We ran r²SCAN on the Mn-Ru-Pt-Ni compound MnRu₂PtNi₄ (P4/mmm, tetragonal) (in the unit cell of MnFe₂PtNi₄) (remark: doubtful) and found that its orbital moment of the most magnetic element is 0.024 μB.